Calculated properties

Task: estimate the r2SCAN meta-GGA result for Y5GeS4 in #87.
Answer: ħω_p 4.86 eV, Fermi velocity vF (rms) 7.62 ×10⁵ m/s, λ × ρ0 16.6 ×10⁻¹⁶ Ω m², plasma frequency along the direction where it is lowest 4.64 eV, maximum Drude plasma frequency 5.28 eV and resistivity scaling figure of merit ρλ for the best axis 14.2 ×10⁻¹⁶ Ω m²

Q: What does r2SCAN meta-GGA give for LaRuAsF in #129?
A: The ħω_p is 2.34 eV, the Fermi velocity vF (rms) is 2.45 ×10⁵ m/s, the λ × ρ0 is 24.6 ×10⁻¹⁶ Ω m², the plasma frequency along the direction where it is lowest is 1.19 eV, the maximum Drude plasma frequency is 2.74 eV and the resistivity scaling figure of merit ρλ for the best axis is 18.7 ×10⁻¹⁶ Ω m².